Task: estimate the r²SCAN+rVV10 result for SnCa₃Se₄ (space group P4/mmm).
Answer: hole mass (in the ab plane) 0.069 m_e

Task: estimate the hybrid DFT (HSE06) result for KGdCu2F8 (space group I422).
Answer: calculated band gap 5.56 eV

Task: estimate the hybrid DFT (HSE06) result for GaZnLa (space group Ima2).
Answer: calculated band gap 0.00 eV

Q: What does DFT (r2SCAN) give for Al₃Nb₅ (space group I4/mcm)?
A: The reflectance (450 nm) is 57 %, the reflectance (550 nm) is 56 %, the reflectance (633 nm) is 55 % and the reflectance (650 nm) is 56 %.

Task: estimate the r²SCAN+rVV10 result for LaKGeS₄ (space group P2₁) (at T = 300 K).
Answer: median speed (heat carriers along the worst direction) 1.1 km/s and median lifetime (heat carriers along the worst direction) 9.0 ps

Q: What does r²SCAN+rVV10 give for C₂₈H₂₈N₂O₈ (space group P1̄)?
A: The formation energy is -0.28 eV/atom.

Q: What does DFT (r2SCAN) give for SnZrSr₂O₆ (space group P2₁/c) (remark: without LO-TO splitting)?
A: The highest zone-center phonon is 777 cm-1.

Task: estimate the r²SCAN+rVV10 result for a neutral Se vacancy (site 1 of 5) in W2Mo2Se5Te3 (space group Pm) (24-atom cell).
Answer: mean outward shift of the defect site's first shell of neighbours -0.085 Å and largest shift of a host atom 0.141 Å

Task: estimate the DFT (r2SCAN) result for Zr₅Si₄ (space group P4₁2₁2).
Answer: states at the Fermi level 0.52 per eV per atom

Q: What does DFT (r2SCAN) give for Sn₂PtPd₂ (space group Cmc2₁)?
A: The interband ε2 (0.5 eV) is 53, the interband ε2 (0.75 eV) is 24, the interband ε2 (1 eV) is 26, the interband ε2 (1.25 eV) is 25, the interband ε2 (1.5 eV) is 24 and the interband ε2 (2 eV) is 20.

Task: estimate the r²SCAN+rVV10 result for K2MgPu2Se6 (space group C2/m).
Answer: volume 30.2 Å³/atom

Task: estimate the DFT-PBEsol result for Pd₉Zr₂Ge (space group P4/mmm).
Answer: density of states within about 0.4 eV of the Fermi level 0.206 states/eV per atom